Co3Fe2Pt intermetallic (space group P3m1); r²SCAN; ρ: 10.94 g cm⁻³; mean distance to the closest neighbouring atom: 2.485 Å; unit-cell parameter a: 2.640 Å; cell parameter along the c axis: 12.16 Å; average of the 12 shortest interatomic distances from the Co site: 2.569 Å
Mg2TeO5 (space group Cmcm); r²SCAN; ρ: 4.37 g cm⁻³; formation energy with respect to competing phases: 44 meV atom⁻¹; cohesive energy of the solid: 4.57 eV atom⁻¹
a-Ge20As19Se37S24 (at.%); r²SCAN+rVV10 (remark: a learned potential made the glass); mass density: 3.74 g cm⁻³
Sr2In2S3 (strontium indium sulfide) (space group I213); r²SCAN+rVV10; ρ: 4.45 g cm⁻³; formation energy with respect to competing phases: 146 meV atom⁻¹; cohesive energy of the solid: 4.11 eV atom⁻¹
Fe3RhO (iron rhodium oxide) (space group Pm-3m); r²SCAN; ρ: 8.14 g cm⁻³
Hf11Ti35VSi (hafnium titanium vanadium silicide) (space group Pm); r²SCAN; ρ: 7.03 g cm⁻³; cohesive energy of the solid: 5.06 eV atom⁻¹; total DOS at the Fermi energy: 0.857 per eV per atom